Calculated properties

Cr3(PO4)2 (space group P-1, #2) | r²SCAN+U and HSE06 | highest polar LO phonon frequency 1208 cm^-1
Cu3(SeO3)2Cl2 (space group P-1, #2) | r²SCAN | elastic constant C11 155 GPa | elastic constant C12 25.4 GPa | elastic constant C13 34.9 GPa | elastic constant C22 36.0 GPa | elastic constant C23 18.3 GPa | elastic constant C33 75.1 GPa
P63/mmc PtSb(10-10) on P6/mmm YB2(11-20) | r²SCAN+rVV10 | work of separation 1.96 J/m^2 | shortest nearest-neighbour distance across the interface 2.24 angstrom | work function of PtSb minus that of YB2 1.56 eV
Y2Ta2C3 (space group P-1, #2), V_C (q = 0) center (next to 2 Ta), 35-atom cell | r²SCAN | maximum host-atom displacement 0.137 angstrom
Ti5Ga4 (space group P63/mcm, #193), V_Ti (q = 0) center, site 6g at 0.28 0 0.25, Ti-rich | r²SCAN | formation energy before geometry optimization 2.63 eV | total moment difference (final − initial) -2.9 μB
Zr3AlS (space group Cmcm, #63) | r²SCAN | atomic volume 20.2 A^3/atom
Ca3Pd4In4 (space group Immm, #71) | r²SCAN | worst-axis ρ0λ 22.0 ×10⁻¹⁶ Ω m²
CdMn2TiO6 (space group R3, #146) | PBEsol+U | magnetization M 0.80 μ_B/atom
HfGeSe (space group P4/nmm, #129) | r²SCAN | average volume of hafnium atoms by Bader partitioning 13.6 Å3 | average volume of germanium atoms by Bader partitioning 18.9 Å3 | average volume of selenium atoms by Bader partitioning 24.0 Å3
HfFe6Ge6-type GdMn6Ge6 | r²SCAN | magnetization M 0.45 μ_B/atom
lisiguangite (BiCuPtS3), electron transport | HSE06 + spin-orbit coupling | thermoelectric power (TEP) at 300 K with doping of 1e+18 per cubic centimetre -460 μV/K | thermoelectric power (TEP) at 300 K with doping of 1e+19 per cubic centimetre -264 μV/K | thermoelectric power (TEP) at 300 K with doping of 1e+20 per cubic centimetre -98 μV/K | thermoelectric power (TEP) at 300 K with doping of 1e+21 per cubic centimetre -62 μV/K
CaLaGa3OS6 (space group P21, #4) | r²SCAN | highest polar LO phonon frequency 648 cm^-1
Th3PaC4 (space group P4/mmm, #123) | RPA on RPBE's orbitals, for r²SCAN+rVV10's lowest face | surface energy γ (RPA) 1.22 J/m^2
film of Ag(111) on In2O3(110) (bixbyite structure) | r²SCAN+rVV10 with HSE06 band edges | Schottky barrier height for electrons 0.19 eV [observed: Ag on In2O3: Schottky barrier for electrons = 0.22 eV (single crystal, melt-grown, cleaved in ultrahigh vacuum)]
Sr5MnFe4O10 (space group Cmmm) | HSE | theoretical electronic band gap 0.00 eV
Bi3GaS6 (space group Cmc21, #36), F_S center, site 8b at 0.16 0.03 0.29 | HSE | transition level ε(1+/1-) measured from the VBM 1.66 eV | transition level ε(1+/1-) measured down from the CBM 0.48 eV
SiO2 (space group Ibam) | r²SCAN+D3(BJ) | lowest zone-centre optic mode frequency (negative when imaginary) -52.25 cm^-1 | mean high-frequency relative permittivity 2.378 | n∞ (orientational average) 1.542 [observed: SiO2 (amorphous): electronic permittivity = 2.25; SiO2 (quartz): refractive index = 1.544 (white light)]
Sc(TeO3)F (space group Pnna), at 300 K | r²SCAN | frequency at which the normalised accumulated lattice thermal conductivity for 100 nm crystallites reaches 50% 76 cm^-1 | frequency at which the normalised accumulated lattice thermal conductivity for 100 nm crystallites reaches 90% 345 cm^-1
K3CaMn2Br9 (space group P-3m1) | r²SCAN+U+rVV10 | formation energy relative to the convex hull 69 meV per atom | density 3.46 g/cm³
CsGd(SeO4)2 (space group P-3, #147) | r²SCAN | formation energy relative to the convex hull 0.0 meV per atom | E_coh 4.38 eV/atom | density 4.08 g/cm³
Ba5InTe6 (space group C2/m, #12) | HSE | max abs(m) in In atomic spheres 0.28 μB
Zn2ZrO4 (space group Imma, #74) | vdW-DF | mh* (harmonic average over directions) 1.481 mₑ
monoclinic ZrO2, Ga_Zr center, 1 in 8 | MACE-MPA-0 (machine-learned potential) | substitution energy E_sub 6.65 eV
pyrostilpnite Ag3SbS3 | DD-RSH-CAM with spin-orbit coupling | theoretical bandgap difference (lowest direct − fundamental, DD-RSH-CAM) 0.03 eV